First-principles data

[r²SCAN with HSE06 band edges] TaIr3 on c-BN(001) (remark: this method failed its lab check): electron Schottky barrier = 3.56 eV, hole Schottky barrier = 2.22 eV
[r2SCAN meta-GGA] Ta₃FeB₇ (space group Cmcm, no. 63): volume-specific absorption cross-section σ_abs/V of a small sphere in H₂O (400–700 nm) = 14 μm²/μm³, volume-specific absorption cross-section σ_abs/V of a small sphere in H₂O (700–1350 nm) = 3.5 μm²/μm³
[r2SCAN meta-GGA] Zr₂RuAl₃ (space group R3̄m, no. 166): product of resistivity and electron mean free path along the least favourable axis = 15.6 ×10⁻¹⁶ Ω m²
[r2SCAN meta-GGA] MgZr₂O₅ (space group Cmcm, no. 63): net magnetic moment μ = 0.00 μB/atom
[r²SCAN+rVV10 shifted to the HSE06 gap] Sr(SH)2·2H2O (space group C2/m): n (λ = 589 nm, E nearly ⊥ bc) = 1.76, refractive index at 589 nm at 4° to the c axis = 1.81, refractive index at 589 nm for light polarized along b = 1.82
[r2SCAN meta-GGA] Ag₂GaAlSe₄ (space group I4̄, no. 82): crystal density = 5.28 g cm⁻³, ΔE vs. competing phases = 1 meV per atom, cohesive energy of the solid = 3.43 eV atom⁻¹
[r2SCAN meta-GGA] V₂RhIr₅ (space group Amm2, no. 38): 11 component of the elastic stiffness tensor in Voigt notation = 664 GPa, 12 component of the elastic stiffness tensor in Voigt notation = 185 GPa, 13 component of the elastic stiffness tensor in Voigt notation = 186 GPa, 22 component of the elastic stiffness tensor in Voigt notation = 623 GPa, 23 component of the elastic stiffness tensor in Voigt notation = 198 GPa, 33 component of the elastic stiffness tensor in Voigt notation = 618 GPa
[r²SCAN+rVV10 shifted to the HSE06 gap] C₁₈H₁₈N₂O₆ (space group P1̄, no. 2): real part of the refractive index at 589 nm with the electric field 27° off the a axis = 1.53, refractive index at 589 nm for light polarized at 38° to b = 1.83, refractive index at 589 nm at 43° to the c axis = 1.89